DFT results

## Al4ErLa (P-3m1, No. 164)
r²SCAN results
unit cell volume: 252.1 Å³
number of atoms in the cell: 12

## AgH (silver monohydride) (P63/mmc, No. 194)
HSE results
unit cell volume (4 atoms): 42.22 Å³

## NaCl-type caesium hydride
HSE results
unit cell volume: 261.1 Å³
number of formula units Z: 4

## TaHfC2 (R-3m, No. 166)
GGA-PBEsol results
unit cell volume (hexagonal axes, 12 atoms): 138.2 Å³